Computed values

Gd2Ni2In (P4/mbm) by PET-OMat-S (machine-learned potential) → unit cell volume (10 atoms) 206.6 Å³, volume per atom 20.66 Å³
RbNbF3 (Pm-3m) by MACE-MPA-0 (machine-learned potential) → unit cell volume 89.37 Å³, number of atoms in the cell 5
δ-WN by DFT (PBEsol) → unit cell volume (Z = 1) 20.11 Å³
AuLaO3 (#40) by MACE-MPA-0 (machine-learned potential) → unit cell volume (20 atoms) 311.1 Å³, volume per atom 15.56 Å³